Simulation summary

CuAu-ordered InGaSb₂ by PBEsol+D3(BJ) => cell volume 121.3 Å³, number of formula units Z 1